Computed values

r²SCAN+D3 predicts that glassy As38S62 (remark: a learned potential made the glass) has a ΔEf of -0.062 eV per atom.
r²SCAN+D3 gives amorphous Si16Ga13S71 (remark: a learned potential made the glass) a ΔEf of -0.481 eV per atom.
r2SCAN predicts that glassy Si0.77Mg0.23O1.423N0.232 (remark: a learned potential made the glass) has a ΔEf of -2.603 eV per atom.
r2SCAN predicts that glassy Si0.64Mg0.26Sc0.1O1.358N0.221 (remark: a learned potential made the glass) has a ΔEf of -2.684 eV per atom.